{"compound": "ordered InGa0.5Al0.5O3", "space_group": "Cm, monoclinic", "method": "DFT (PBE)", "remark": "doubtful", "hole eff. mass (directional harmonic avg.) [m₀]": 0.810}
{"compound": "galena (PbS)", "space_group": "Fm-3m", "method": "DFT (PBE)", "hole eff. mass (directional harmonic avg.) [m₀]": 0.114, "measured": "hole mass 0.1 m_e"}
{"compound": "GaAl2AsSb2", "space_group": "I-4m2, tetragonal", "method": "AM05", "hole eff. mass (directional harmonic avg.) [m₀]": 0.128}
{"compound": "ordered Si2.75Ge0.25N4", "space_group": "P1, triclinic", "method": "PBE+D3(BJ)", "hole eff. mass (directional harmonic avg.) [m₀]": 1.426}
{"compound": "ordered W0.25Mo0.75SSe", "space_group": "P3m1, trigonal", "system": "[11-20]–[1-100] shear strain: +5.4%", "method": "PBE+D3(BJ)", "remark": "doubtful: the gap is so narrow that the bands may be inverted", "hole eff. mass (directional harmonic avg.) [m₀]": 1.159}
{"compound": "disilicon dinitride oxide (Si2N2O)", "space_group": "Cmc21, orthorhombic", "method": "DFT (LDA)", "hole eff. mass (directional harmonic avg.) [m₀]": 2.385}
{"compound": "NaBiSe2", "space_group": "R-3m, rhombohedral", "method": "DFT (PBEsol)", "remark": "doubtful", "hole eff. mass (directional harmonic avg.) [m₀]": 0.674}
{"compound": "rubidium azide (RbN3)", "space_group": "P4/mmm, tetragonal", "method": "DFT (r2SCAN)", "hole eff. mass (directional harmonic avg.) [m₀]": 2.181}
{"compound": "rocksalt strontium telluride", "space_group": "Fm-3m, cubic", "method": "WC", "hole eff. mass (directional harmonic avg.) [m₀]": 0.329}
{"compound": "ordered Ge0.25Si0.75", "space_group": "P3m1, trigonal", "method": "GFN1-xTB (tight binding)", "hole eff. mass (directional harmonic avg.) [m₀]": 0.317}
{"compound": "ordered NaBiS1.5Se0.5", "space_group": "Imm2, orthorhombic", "method": "DFT (PBE)", "hole eff. mass (directional harmonic avg.) [m₀]": 0.160}
{"compound": "2H-tin disulfide", "system": "-0.75% (0001) biaxial strain", "method": "r2SCAN+rVV10", "hole eff. mass (directional harmonic avg.) [m₀]": 1.581, "energy relative to the unstrained structure [meV per atom]": 1.371, "mean in-plane stress σ_∥ (positive = tensile) [GPa]": -1.277}